formula  space group  case  theory  remark  result
orthorhombic intermetallic Mg₂InSn₃  Cmmm  -  r²SCAN  -  mean Bader basin volume V_Bader of Mg 8.1 Å3; mean Bader basin volume V_Bader of In 26.6 Å3; mean Bader basin volume V_Bader of Sn 35.0 Å3
YCoGe2  Immm  -  r²SCAN  -  dNN(Co–Ge) 2.33 Å; dNN(Y–Ge) 2.88 Å; dNN(Y–Co) 3.09 Å
monoclinic ReMo₃SSe₇  Pm  -  r2SCAN+D3(BJ)  -  E_f -0.6 eV/atom
tetragonal CaZnSi₂N₄  I4̄  at 300 K  r²SCAN  -  cubic anharmonicity of the forces at classical thermal amplitudes as a percentage of the harmonic term 12; percentage contribution of four-phonon processes to the scattering of heat-carrying phonons 6; coherences' conductivity κC as a percentage of total lattice thermal conductivity 3
monoclinic intermetallic TiPt₂Zn₃  C2/m  -  r²SCAN  -  ρ × λ (worst axis) 59.2 ×10⁻¹⁶ Ω m²
monoclinic Ti₈CN₂  C2/m  -  r²SCAN  -  ρ × λ (worst axis) 28.7 ×10⁻¹⁶ Ω m²
orthorhombic Sr₄TaVN₂O₆  Amm2  -  GGA-PBEsol  -  median photon energy hν for optical transitions 5.144 eV
tetragonal ordered Cs₀.₂₅K₀.₇₅H  I4/mmm  -  HSE  -  theoretical direct band gap 3.52 eV; theoretical SOC-corrected band gap 3.50 eV
C22H22Cl2S2  P-1  -  r²SCAN  -  r2SCAN Eg w/o SOC 2.65 eV
Ra5Hg3Sb  Cmmm  -  r2SCAN+rVV10  -  E_f -0.6 eV/atom
rhombohedral SrLaSbTe  R3m  oxygen dopant on an antimony site, in the growth that favours it most  r2SCAN+rVV10 with HSE06 band edges  -  energy of formation for net charge +1 with the electron chemical potential at the VBM 0.32 eV; energy of formation for net charge 0 with the electron chemical potential at the VBM 1.22 eV
intermetallic CoAu₅  -  (101) film, about 11 Å thick ({331} on the underlying cubic axes), with Zn for the outermost Au  HSE12  doubtful  vacuum work function 4.4 eV
monoclinic K₂Sr₂TeO₆  C2/m  -  r2SCAN shifted to the HSE06 gap  -  n(589 nm) nearly ⊥ ab 1.68; n(589 nm) at 8° from the a axis 1.72; b-axis refractive index at 589 nm 1.73
SrGe5Te6  C2/m  -  SCAN+rVV10  -  theoretical band-gap energy 0.7 eV
RbCaBiBr6  P312  -  r2SCAN+rVV10 shifted to the HSE06 gap  -  refractive index in the long-wavelength limit 1.90; clamped-ion dielectric permittivity ε(∞) 3.59; n(589 nm) 1.97; zero-frequency electronic birefringence Δn(0) 0.016; birefringence value (Δn) at λ = 589 nm 0.020; constringence 17
hexagonal perovskite Ba₃CaRu₂O₉  -  -  r²SCAN  -  crystallographic density Dx 6.01 g/cm3; energy above the lowest-energy combination of other phases -73 meV per atom; cohesive energy Ec 5.47 eV/atom
triclinic C₈H₁₆Cl₂CuHg₂N₈  P1̄  -  r2SCAN+rVV10  -  net magnetization 0.027 T
monoclinic intermetallic CoNi₂Ir  P2/m  -  r²SCAN  -  net magnetization 0.95 T; DOS spin polarization at EF -51 %
trigonal Bi₂Mg₄O₉ (bismuth magnesium oxide)  P3̄c1  at 600 K  r²SCAN  -  cubic anharmonicity of the forces at classical thermal amplitudes as a percentage of the harmonic term 22; percentage contribution of four-phonon processes to the scattering of heat-carrying phonons 5; coherences' conductivity κC as a percentage of total lattice thermal conductivity 15
monoclinic CsBa₂Br₅ (cesium barium bromide)  P2₁/c  -  r2SCAN+rVV10  -  m*_DOS (electrons) 0.69 m0; CB effective density of states at room temperature 1.4e+19 cm^-3; ΔE to next CB 0.18 eV; mh* 5.8 m0; valence band DOS mass 4.9 m0; Nv at room temperature 2.7e+20 cm^-3
rhombohedral BiMgFe₂O₆ (bismuth magnesium iron oxide)  R3  -  r2SCAN+U  -  density of electronic states at εF 0.068 per eV per atom
monoclinic MoTe₂O₇  P2₁/c  -  Boltzmann equation in the hybrid HSE06  -  relative coherence contribution to the lattice thermal conductivity at room temperature (BTE, HSE06) 26.73 %; ratio of maximum to minimum directional lattice thermal conductivity at room temperature from the Boltzmann transport equation with HSE06 1.35; κL along the lowest-κL direction (HSE06, 300 K) 1.19 W/m-K; mode-averaged relative phonon linewidth ⟨Γ/ω⟩ (HSE06 + BTE, 300 K) 3.58 %; average κL at room temperature (HSE06, BTE) 1.34 W/m-K
hexagonal CrV₄S₈ (chromium vanadium sulfide)  P6₃/mmc  -  r²SCAN  without LO-TO splitting  ω_max(Γ) 442 cm^-1
orthorhombic ScNiSi₂ (scandium nickel silicide)  Immm  -  r²SCAN  -  Im ε_inter at ħω = 3 eV 18; Im ε_inter at ħω = 5 eV 10
tetragonal EuSi₂ (europium silicide)  I4/mmm  -  HSE  -  E_f 0.1 eV/atom
Na4TlF5  C2/m  -  r²SCAN  -  m*_DOS (electrons) 6.0 m0; CB effective density of states at room temperature 3.7e+20 cm^-3; ΔE to next CB 3.07 eV; mh* 2.5 m0; valence band DOS mass 9.8 m0; Nv at room temperature 7.6e+20 cm^-3
orthorhombic HfVZrCrN₄  Pmm2  -  PET-OMat-S (machine-learned potential)  -  E_f -1.3 eV/atom
trigonal Li₂NbF₆ (lithium niobium fluoride)  P3̄1m  neutral fluorine-site vacancy, F-rich  r²SCAN  -  formation energy without structural relaxation 6.39 eV; total magnetic moment change ΔM 1 Bohr magnetons
monoclinic intermetallic Ta₂W₃Mo₂  C2/m  -  r²SCAN  -  EFG tensor eigenvalue Vzz for Ta -1.98 ×10²¹ V/m²; EFG asymmetry parameter η at the Ta site 0.15; size of the Ta NMR quadrupolar coupling CQ 152 MHz; highest pure quadrupole resonance frequency of tantalum 32.4 MHz; EFG tensor eigenvalue Vzz for Mo 1.47 ×10²¹ V/m²; EFG asymmetry parameter η at the Mo site 0.08
Y2RhAu3Ga4  P-4m2  -  r²SCAN  -  Y 4d PDOS per atom integrated over occupied states 2.0; centre of gravity of the occupied Y 4d states with respect to the Fermi energy -2.62 eV; Rh 4d PDOS per atom integrated over occupied states 8.4; centre of gravity of the occupied Rh 4d states with respect to the Fermi energy -2.53 eV; Au 5d PDOS per atom integrated over occupied states 9.5; centre of gravity of the occupied Au 5d states with respect to the Fermi energy -5.61 eV
monoclinic ordered BaSrTa₁.₅Nb₀.₅O₇  Cm  -  r²SCAN  -  crystallographic density Dx 6.85 g/cm3; energy above the lowest-energy combination of other phases 0 meV per atom; cohesive energy Ec 6.83 eV/atom
In2O(PO4)  P-1  -  r2SCAN shifted to the HSE06 gap  -  direct absorption onset at α = 1 μm⁻¹ 3.59 eV; theoretical energy difference ΔE (absorption onset minus band gap) 0.25 eV; direct absorption onset at α = 10 μm⁻¹ 3.64 eV; direct optical absorption coefficient α at λ = 589 nm 0.00 per μm; ideal PCE at 0.5 μm absorber thickness (direct transitions only) 0.8 %